- Ag2IBr (Amm2): PBEsol unit cell volume (8 atoms) 209.8 Å³
- NaScW₂O₈ (I4̄, No. 82): r²SCAN unit cell volume 280.2 Å³, number of atoms in the cell 24, volume per atom 11.68 Å³
- PdAu₅Zn₆ (Immm, No. 71): r²SCAN unit cell volume 367.7 Å³, number of formula units Z 2
- YRhP (P6̄2m, No. 189): PET-OMat-S (machine-learned potential) unit cell volume (9 atoms) 155.1 Å³
- Ni₄In₅Sn₃ (P4̄3m, No. 215): r²SCAN unit cell volume (12 atoms) 234.3 Å³
- AlB3N2Sb2 (P3m1): rev-vdW-DF2 unit cell volume 116.8 Å³, number of atoms in the cell 8
- MgZr₃N (Pmmm, No. 47): HSE06 unit cell volume 95.07 Å³, number of formula units Z 1, volume per atom 19.01 Å³
- Au₂Ag₃ (Fdd2, No. 43): PET-OMAD-S (machine-learned potential) unit cell volume (40 atoms) 677.5 Å³
- TiSi (titanium monosilicide) (Cmmm, No. 65): PBEsol unit cell volume (4 atoms) 56.60 Å³
- NaSnP (P6₃mc, No. 186): r²SCAN+rVV10 unit cell volume (6 atoms) 155.0 Å³
- ZrAl2 (P6/mmm): r²SCAN unit cell volume 53.86 Å³, number of formula units Z 1
- CsS (Immm, No. 71): r²SCAN unit cell volume (8 atoms) 344.6 Å³
- Mg6B2N (P-6m2): r²SCAN unit cell volume (18 atoms) 277.9 Å³, volume per atom 15.44 Å³
- Sc₄InGaN₂ (P6̄m2, No. 187): r²SCAN unit cell volume 131.4 Å³, number of formula units Z 1, volume per atom 16.43 Å³
- K₂ThSnTe₄ (P2/m, No. 10): r²SCAN+rVV10 unit cell volume (8 atoms) 295.8 Å³
- AgMg2AlS4 (I-42m): r²SCAN+rVV10 unit cell volume (16 atoms) 346.9 Å³